Simulation summary

1T-TiSeS | vdW-DF3-opt2 | volume 20 Å³/atom
Ni2HfTiO6 [R3], -1.6% biaxial strain in the (0001) plane | r2SCAN | net magnetic moment 0.4 μB/atom
LuSi [Cmcm] | LDA | net magnetic moment 0.0 μB/atom
KCaI3 [R-3c] | r2SCAN+rVV10 | formation energy -1.7 eV/atom
TlCr₃O₈ [C2/m] | r2SCAN | density 4.34 g/cm³ | energy above competing phases 12 meV/atom | cohesive energy 4.80 eV/atom
RbNa₂CuO₂ [I4/mmm] | DD-r2SCANH with spin-orbit coupling | calculated band gap 4.9 eV
Al3AsO6 [R-3] | r2SCAN+rVV10 | bulk modulus 79 GPa
PbHCl [P4/nmm] | PBE (remark: doubtful) | mean electron effective mass 0.26 m_e
half-Heusler LiAuSb | r2SCAN | formation energy -0.5 eV/atom
Ba(IO3)2 [R3] | r2SCAN | static dielectric constant 9
Ga2SeS, sheet, +1% biaxial strain in its plane | PBE | calculated band gap 1.8 eV
TlCrSe₂ [P-3m1] | r2SCAN | density 7.24 g/cm³ | energy above competing phases -5 meV/atom | cohesive energy 3.38 eV/atom | states at Fermi level 0.04 per eV per atom
L12 Zr₃Al, 6 GPa | PBE | density of states within about 0.2 eV of the Fermi level 0.703 states/eV per atom | mean Fermi velocity 3.490 10⁵ m/s
PtSe₂, 2D form | PET-MAD-S 1.6 (machine-learned potential) | lowest optical phonon at the zone centre (negative if imaginary) 162.3 cm⁻¹
LaSbN₂ [C2/c] | HSE06 | calculated least direct gap 1.45 eV
NiMn₂FeO₆ [R3] | r2SCAN | largest atomic moment 3.85 μB | magnetisation 1.66 T
GaAs, doped with 10^18.1 cm⁻³ Zn, grown at 675 °C with anion share 0.5 | HSE (33% exact exchange) defect energies in mass action | log10 of the holes per cm³ 18.03 | supersaturation -0.609 eV
AlBN₂ [P-4m2] | PBEsol | shear modulus (Hill average) 182.5 GPa | Young's modulus (Hill average) 446.8 GPa | elastic constant C11 576.3 GPa | elastic constant C12 43.79 GPa | elastic constant C13 168.2 GPa
KI, 2D form | PBE | calculated smallest direct gap 4.134 eV
tetragonal SrMoO₄ | r2SCAN | shear modulus 36 GPa | Young's modulus 92 GPa; vs experimental value: shear modulus = 33.4 GPa (Hill average from single-crystal elastic constants, ultrasonic pulse), Young's modulus = 87 GPa
Ag₂BaZrS₄ [I-42m] | r2SCAN+rVV10 | volume 25 Å³/atom
LiCuO₂ [R-3m] | r2SCAN+rVV10 | net magnetic moment 0.0 μB/atom
BaInO₃ [Pm-3m] | r2SCAN | formation energy -2.0 eV/atom
CdCl2-type NiCl₂ [R-3m], 2D form, number of layers: 1 | rev-vdW-DF2 | cleavage energy 0.2 J/m2
HfZr2N3 [P63/mmc] | PET-OMat-S (machine-learned potential) | lowest optical phonon at the zone centre (negative if imaginary) 62.47 cm⁻¹
PtPb₃ [R-3] | r2SCAN | volume 28 Å³/atom
Rb₂₆Si₆O₂₅ [P3] | r2SCAN | density 3.75 g/cm³ | energy above competing phases 30 meV/atom | cohesive energy 4.14 eV/atom
MoSeS [R-3m] | r2SCAN+D4 | net magnetic moment 0.0 μB/atom
CsNiO2 [I-42d], start: r²SCAN | G0W0@r2SCAN | band gap by G0W0 from r2SCAN 1.65 eV | least direct gap within one spin by G0W0 from r2SCAN 1.72 eV | splitting of the conduction edge between the spins by G0W0 from r2SCAN 0.00 eV | splitting of the valence edge between the spins by G0W0 from r2SCAN 0.00 eV
6-nm-thick Sr-doped Ga₁₇In₁₉N₃₆ | VASP (PBE+U) | level above the valence edge 0.7611 eV
Sc₂BrCl₂ [C2/m] | HSEsol | formation energy -1.8 eV/atom
Al₂BP₃ [I-4m2], -1% [100] uniaxial strain | HSE06 | calculated smallest direct gap 1.716 eV